DFT results

BaAlBO4 (P2_1/c) by r2SCAN → shear modulus 31 GPa, Young's modulus 80 GPa
gadolinium chloride GdCl2 (P6_3/mmc) by r²SCAN+rVV10 → shear modulus 15 GPa, Young's modulus 39 GPa
intermetallic BaSr2Au2 (P2_1/m) by r2SCAN → shear modulus 12.2 GPa, Young's modulus 32.1 GPa, Poisson ratio 0.31, density 6.48 g/cm³, hydrostatic bulk modulus 27.7 GPa, universal anisotropy index 0.76
strontium palladium silicide SrPdSi2 (Cmcm) by r2SCAN → shear modulus 40.3 GPa, Young's modulus 105 GPa, Poisson ratio 0.30, density 5.17 g/cm³, hydrostatic bulk modulus 84.4 GPa, universal anisotropy index 0.31
strontium magnesium chromium oxide SrMgCr2O8 (P-3m1) by r2SCAN → shear modulus 26.4 GPa, Young's modulus 70.2 GPa, Poisson ratio 0.33, density 3.28 g/cm³, hydrostatic bulk modulus 68.0 GPa, universal anisotropy index 1.4
yttrium platinum sulfide Y5PtS4 (I4/mmm) by r2SCAN → shear modulus 46.1 GPa, Young's modulus 118 GPa, Poisson ratio 0.28, density 5.81 g/cm³, hydrostatic bulk modulus 87.7 GPa, universal anisotropy index 1.0
hafnium nitride Hf4N5 (C2/m) by r2SCAN → shear modulus 139 GPa, Young's modulus 348 GPa
Zn2Cr5(PO4)6 (P-1) by r²SCAN+U → shear modulus 68.3 GPa, Young's modulus 177 GPa, Poisson ratio 0.30, density 3.95 g/cm³, hydrostatic bulk modulus 144 GPa, universal anisotropy index 0.66
intermetallic BaY4In5 (P4/mmm) by r2SCAN → shear modulus 20.2 GPa, Young's modulus 53.5 GPa, Poisson ratio 0.32, density 6.20 g/cm³, hydrostatic bulk modulus 50.6 GPa, universal anisotropy index 7.1
titanium tantalum carbide TiTa5C4 (C2/m) by r2SCAN → shear modulus 136 GPa, Young's modulus 348 GPa
intermetallic Hf2Rh3In2 (R-3m) by r2SCAN → shear modulus 58.6 GPa, Young's modulus 155 GPa, Poisson ratio 0.33, density 11.4 g/cm³, hydrostatic bulk modulus 148 GPa, universal anisotropy index 0.47
Ba2Bi2O7 (Imma) by r²SCAN+rVV10 → shear modulus 57 GPa, Young's modulus 147 GPa
zirconium molybdenum oxide ZrMoO5 (C2/c) by r2SCAN → shear modulus 28.8 GPa, Young's modulus 68.6 GPa, Poisson ratio 0.19, density 3.84 g/cm³, hydrostatic bulk modulus 14.8 GPa, universal anisotropy index 8.7
titanium phosphide TiP (P6_3/mmc) by r2SCAN → shear modulus 98.5 GPa, Young's modulus 241 GPa, Poisson ratio 0.22, density 4.23 g/cm³, hydrostatic bulk modulus 145 GPa, universal anisotropy index 0.45 [measured: density = 4.08 g/cm³ (hexagonal, 298 K)]
intermetallic Ca4RhZn (C2/c) by r2SCAN → shear modulus 12.3 GPa, Young's modulus 32.2 GPa, Poisson ratio 0.31, density 3.12 g/cm³, hydrostatic bulk modulus 28.2 GPa, universal anisotropy index 2.2
Na2Ca3B5O8(SO4)2(OH)2Cl (C2/c) by r2SCAN → shear modulus 41.1 GPa, Young's modulus 99.5 GPa, Poisson ratio 0.21, density 2.75 g/cm³, hydrostatic bulk modulus 56.4 GPa, universal anisotropy index 0.44 [measured: density = 2.753 g/cm³ (heidornite, single crystal, measured specific gravity)]
beryllium aluminum oxide BeAl2O4 (Pnma) by r²SCAN+rVV10 → shear modulus 165 GPa, Young's modulus 403 GPa [measured: shear modulus = 158.58 GPa (olivine, 298 K, Hill average from single-crystal constants, ultrasonic pulse), Young's modulus = 446 GPa]
Ca3Al2O6 (I4/mmm) by r2SCAN → shear modulus 79 GPa, Young's modulus 202 GPa [measured: Ca3Al2O6 (Pa-3): Young's modulus = 145 GPa]
silver copper selenide AgCuSe2 (C2/m) by r2SCAN → shear modulus 11.1 GPa, Young's modulus 30.4 GPa, Poisson ratio 0.37, density 6.61 g/cm³, hydrostatic bulk modulus 34.9 GPa, universal anisotropy index 7.3
WC-type MoP by r2SCAN → shear modulus 146 GPa, Young's modulus 363 GPa
intermetallic BaLa4In5 (P4/mmm) by r2SCAN → shear modulus 19.5 GPa, Young's modulus 50.9 GPa, Poisson ratio 0.31, density 6.49 g/cm³, hydrostatic bulk modulus 44.3 GPa, universal anisotropy index 3.2
MnTi2(PO4)3 (R-3c) by r²SCAN+U → shear modulus 61.9 GPa, Young's modulus 162 GPa, Poisson ratio 0.31, density 3.22 g/cm³, hydrostatic bulk modulus 140 GPa, universal anisotropy index 0.05
ordered ZnGe0.5Si0.5N2 (I-42m) by r2SCAN → shear modulus 114 GPa, Young's modulus 289 GPa, Poisson ratio 0.27, density 5.57 g/cm³, hydrostatic bulk modulus 206 GPa, universal anisotropy index 0.90
GeSiTe3 (P-1) by r²SCAN+rVV10 → shear modulus 6 GPa, Young's modulus 16 GPa
strontium manganese platinum nitride Sr8Mn2PtN8 (C2/m) by r2SCAN → shear modulus 35.5 GPa, Young's modulus 90.8 GPa, Poisson ratio 0.28, density 5.18 g/cm³, hydrostatic bulk modulus 67.7 GPa, universal anisotropy index 0.21
vanadium selenide V5Se4 (C2/m) by r2SCAN → shear modulus 41.8 GPa, Young's modulus 102 GPa, Poisson ratio 0.22, density 5.73 g/cm³, hydrostatic bulk modulus 60.2 GPa, universal anisotropy index 0.77
lutetium rhenium carbide Lu2ReC2 (Pnma) by r2SCAN → shear modulus 91.8 GPa, Young's modulus 226 GPa, Poisson ratio 0.23, density 12.1 g/cm³, hydrostatic bulk modulus 141 GPa, universal anisotropy index 0.25
intermetallic V2Fe3Ni4 (C2/m) by r2SCAN → shear modulus 81.6 GPa, Young's modulus 213 GPa, Poisson ratio 0.30, density 8.10 g/cm³, hydrostatic bulk modulus 182 GPa, universal anisotropy index 2.4
nickel platinum silicide NiPtSi (P4/nmm) by r2SCAN → shear modulus 78.1 GPa, Young's modulus 211 GPa, Poisson ratio 0.35, density 12.3 g/cm³, hydrostatic bulk modulus 229 GPa, universal anisotropy index 0.25
C14H24N6Rb2 (P-1) by r²SCAN+rVV10 → shear modulus 8.0 GPa, Young's modulus 20.6 GPa, Poisson ratio 0.29, density 1.83 g/cm³, hydrostatic bulk modulus 16.0 GPa, universal anisotropy index 1.3
Ba2SiSe4 (P21/m) by r²SCAN+rVV10 → shear modulus 17.0 GPa, Young's modulus 43.3 GPa, Poisson ratio 0.27, density 4.89 g/cm³, hydrostatic bulk modulus 31.0 GPa, universal anisotropy index 1.3 [measured: density = 4.9 g/cm³ (monoclinic, calculated from X-ray cell)]
manganese aluminum silicide Mn3Al2Si4 (Cmcm) by r2SCAN → shear modulus 117 GPa, Young's modulus 271 GPa